## Nb3WMn4 (Pmmm)
r2SCAN results
distance between the nearest tungsten and manganese atoms: 2.58 Å
distance between the nearest niobium and manganese atoms: 2.62 Å